Computed values

- amorphous Si28.7Al13.5O18.5N39.3: r2SCAN+rVV10 (remark: a learned potential made the glass) vibrational entropy at 300 K 1.35 k_B per atom, phonon zero-point energy 105 meV atom⁻¹
- amorphous Al39.9Zr3.9O33.1N23: r2SCAN+rVV10 (remark: a learned potential made the glass) vibrational entropy at 300 K 1.55 k_B per atom, phonon zero-point energy 90.6 meV atom⁻¹
- amorphous germanium-arsenic-selenium (15 at.% Ge, 34 at.% As and 51 at.% Se): r2SCAN+rVV10 (remark: a learned potential made the glass) vibrational entropy at 300 K 4.81 k_B per atom, phonon zero-point energy 27.8 meV atom⁻¹
- amorphous copper-niobium-nickel-titanium-zirconium (25 at.% Cu, 18.8 at.% Nb, 18.8 at.% Ni, 18.8 at.% Ti and 18.8 at.% Zr): DFT (r2SCAN) (remark: a learned potential made the glass) vibrational entropy at 300 K 4.15 k_B per atom, phonon zero-point energy 30.2 meV atom⁻¹
- amorphous Ti23.9La11.3O64.8: r2SCAN+rVV10 (remark: a learned potential made the glass) vibrational entropy at 300 K 2.36 k_B per atom, phonon zero-point energy 68.3 meV atom⁻¹
- amorphous cobalt-hafnium-chromium-boron (65 at.% Co, 14 at.% Hf, 6 at.% Cr and 15 at.% B): DFT (r2SCAN) (remark: a learned potential made the glass) vibrational entropy at 300 K 3.43 k_B per atom, phonon zero-point energy 42.5 meV atom⁻¹
- amorphous Si61La39 oxynitride with 17% N: r2SCAN+rVV10 (remark: a learned potential made the glass) vibrational entropy at 300 K 2.15 k_B per atom, phonon zero-point energy 86.0 meV atom⁻¹
- amorphous Mo64Nb36: DFT (r2SCAN) (remark: a learned potential made the glass) vibrational entropy at 300 K 4.10 k_B per atom, phonon zero-point energy 30.1 meV atom⁻¹